First-principles data

V₈Ru in I4/mmm; r2SCAN meta-GGA; average Bader volume of V: 12.4 Å³; average Bader volume of Ru: 19.1 Å³